DFT results

wurtzite GeSi
functional: r2SCAN meta-GGA
unit cell volume: 85.11 Å³
number of atoms in the cell: 4

CdS4Zn3 (#221)
functional: SevenNet-0 (machine-learned potential)
unit cell volume: 142.9 Å³
number of atoms in the cell: 8